Calculated properties

- CHf3N3Zr (Pm-3m, no. 221): r²SCAN unit cell volume 95.36 Å³, number of atoms in the cell 8
- Pt2SnVSe6 (platinum tin vanadium selenide) (P-1, no. 2): r²SCAN+rVV10 unit cell volume (Z = 2) 429.0 Å³
- Sc-Hf-In compound Sc2HfIn (P4/mmm, no. 123): HSE unit cell volume 91.86 Å³, number of formula units Z 1, volume per atom 22.97 Å³
- NiFe2IrO6 (nickel iron iridium oxide) (P-1, no. 2): PBE+U unit cell volume (20 atoms) 208.8 Å³
- Co2FeSi (cobalt iron silicide) (Fm-3m, no. 225): r²SCAN unit cell volume 176.0 Å³, number of formula units Z 4
- LuRu3B2 (lutetium ruthenium boride) (P6/mmm, no. 191): GGA-PBE unit cell volume 78.30 Å³, number of formula units Z 1
- LaAuIn5 (P4/mmm): r²SCAN unit cell volume (Z = 1) 179.2 Å³
- Cu2CdTiSTe3 (Cm): LDA unit cell volume (Z = 2) 397.4 Å³
- chalcopyrite CuBSe2 (I-42d): vdW-DF-cx unit cell volume (Z = 4) 266.7 Å³, volume per atom 16.67 Å³
- Rb2CuAuI6 (rubidium copper gold iodide) (I4/mmm, no. 139): HSE unit cell volume (20 atoms) 835.5 Å³, volume per atom 41.78 Å³
- SrZn5 (P6/mmm): PET-OMat-S (machine-learned potential) unit cell volume (Z = 1) 114.6 Å³, volume per atom 19.11 Å³
- GeS2Se2Sn (Cm, no. 8): rVV10 unit cell volume 284.4 Å³, number of atoms in the cell 12